At the SCAN level, BaAl2O4 (space group P6_322, #182) shows a cell volume (14 atoms) of 207.3 Å³ and a volume per atom of 14.81 Å³. According to DFT-PBE, EuCo2Al9 (space group P6/mmm, #191) has a cell volume of 208.8 Å³ and a number of formula units Z of 1.